DFT results

r2SCAN+rVV10 predicts that MgP2 (No. 33) has a unit cell volume (12 atoms) of 275.2 Å³.

r2SCAN meta-GGA predicts that W3Si8N14 (No. 187) has a volume of the unit cell of 267.5 Å³, a number of formula units Z of 1 and a volume per atom of 10.70 Å³.